Simulation summary

crystal, space group, theory, result
C15H10N2S, P-1, HSE06, theoretical band gap 3.39 eV
Sr₂CuF₇, "C2/c, #15", r²SCAN, volume 15.1 Å³/atom